r2SCAN gives tetragonal Nb2CoIr9 (space group P4/mmm) a shear elastic modulus of 193 GPa, a Young's modulus (Y) of 485 GPa, a Poisson ratio of 0.25, a theoretical density of 18.9 g/cc, a B of 327 GPa and a universal anisotropy of 0.37. r²SCAN+U gives monoclinic FeAs2O6 (space group C2/m) an rms atomic displacement of iron per Cartesian direction at 298 K of 0.073 Å, an rms atomic displacement of arsenic per Cartesian direction at 298 K of 0.057 Å and an rms atomic displacement of oxygen per Cartesian direction at 298 K of 0.069 Å. r2SCAN gives BeCdSe2 (space group P-4m2) a max. Γ phonon freq. (computed cell) of 487.5 cm⁻¹. PBEsol gives the (0 1 0) surface of orthorhombic TiNb2 (space group Cmcm) a work function of 4.4 eV. r²SCAN+rVV10 gives AgSO4·H2O (space group P-1) a net magnetization of 0.0 μB/atom. r2SCAN predicts that tetragonal Sr3RhTi2O9 (space group P4/mmm) has a mean Rh spin moment together with the spin it induces in its surroundings of 1.11 μ_B. r²SCAN+rVV10 shifted to the HSE06 gap gives monoclinic potassium metathiosilicate (space group C2/m) a long-wavelength index of refraction of 1.91, a high-frequency relative permittivity of 3.66, a n at 589 nm of 1.96, a long-wavelength birefringence of 0.087, a 589 nm birefringence of 0.101 and a νd of 25. r2SCAN gives rhombohedral VNiRh2 (space group R-3m) an average Bader volume per V atom of 9.2 Å3, an average Bader volume per Ni atom of 11.9 Å3 and an average Bader volume per Rh atom of 15.0 Å3. r2SCAN predicts that monoclinic silver titanyl phosphate (space group C2/c) has an average Ag Bader charge of 0.76 e, an average Ti Bader charge of 2.41 e, an average P Bader charge of 3.88 e and an average O Bader charge of -1.41 e. r2SCAN gives Mg8NiRh2 (space group C2/m) a real relative permittivity (n² − k²) at 633 nm of -3.3 and an Im(ε) at 633 nm of 16. r2SCAN predicts that tetragonal Au5Zn4Bi (space group P4/mmm) has a bare Drude plasma energy of 6.76 eV, a smallest principal Drude plasma energy ħω_p of 5.71 eV, a lowest plasmon energy of 11.41 eV, a localized surface plasmon resonance quality factor −ε1/ε2 at 633 nm of 0.89, a percentage of solar radiation absorbed by an opaque slab of 21 % and a T_lum (film thickness 10 nm) of 17 %. PBEsol gives hexagonal ScBeSi (space group P6_3/mmc) a ρ(300 K) for 8 nm × 8 nm wire of 29.1 uOhm cm. r2SCAN predicts that cubic La3Pd6Al2 (space group Im-3m) has an unsigned quadrupole coupling constant (QCC) of Pd of 176 MHz, a highest zero-field quadrupole resonance frequency of the Pd nuclei of 49.0 MHz, an Al-site Vzz of 1.51 ×10²¹ V/m², an EFG asymmetry (Al) of 0.00, an unsigned quadrupole coupling constant (QCC) of Al of 5.36 MHz and a highest zero-field quadrupole resonance frequency of the Al nuclei of 1.61 MHz. r2SCAN gives Sr4AuIn (space group Pnma) an average Bader volume per Sr atom of 26.0 Å3, an average Bader volume per Au atom of 56.8 Å3 and an average Bader volume per In atom of 66.1 Å3. r2SCAN gives orthorhombic Sr2SnS5 (space group P2_12_12) an electron effective mass along the a axis of 0.32 m_0, an electron effective mass along [001] of 0.39 m_0 and an electron m* (∥ b) of 0.60 m_0. r²SCANh gives KLi3Lu4Si4O16 (space group P1) a V/N of 12 A^3/atom. PET-OMat-S (machine-learned potential) predicts that rhombohedral ordered Sn0.875Si0.125 (space group R3m) has a minimum optical phonon frequency ω_min at the Γ point (imaginary modes negative) of 24.81 cm⁻¹. PBEsol gives trigonal ordered HgS0.75Te0.25 (space group P3m1) a bulk modulus of 53 GPa. r2SCAN predicts that monoclinic NaGaP (space group C2/m) has a Ga 4s PDOS per atom integrated over occupied states of 1.1, an occupied Ga 4s band center relative to the valence band maximum of -7.01 eV, a Ga 4p PDOS per atom integrated over occupied states of 1.9, a P 3p PDOS per atom integrated over occupied states of 4.1 and an occupied P 3p band center relative to the valence band maximum of -2.89 eV. r²SCAN+rVV10 predicts that Cmcm NiB(110) on Pnma Sb2Se3(100) has a closest atomic contact across the interface of 2.17 Å. r2SCAN predicts that NiTe2 (space group Pa-3) has an enthalpy of formation of -0.2 eV per atom. When NiTe2 (P-3m1) is measured, the formation enthalpy is -21 kcal/mol, or -0.304 eV/atom (298 K). HSE06 + spin-orbit coupling predicts that electrons in CIPS (CuInP2S6) (space group Cc) has a peak relaxation-time-normalized power factor at room temperature with S at least 100 μV K⁻¹ in absolute value of 2.7 ×10¹⁰ W/(m K² s). r²SCAN with HSE06 band edges gives Cl(O) in hexagonal SrZr6O2F22 (space group P6_3mc) (2b position, (x, y, z) = (1/3, 2/3, 0.35), growth chemical potentials giving the defect its lowest E_form) (remark: The perfect crystal gains by a distortion that a defect or a carrier set off in another calculation, so it is probably unstable at 0 K, and these numbers are for the undistorted form) a formation energy at the VBM for charge state +1 of -4.43 eV and a formation energy at the VBM for charge state -1 of 7.72 eV. r²SCAN+rVV10 gives CuAlSnSe4 (space group I-4) a net magnetization of 0.0 μB/atom.